DFT results

Formula	Space group	Theory	Unit-cell volume (hexagonal axes, 12 atoms) [Å³]
rhombohedral LiBS2	R3m	GGA-PBE	183.8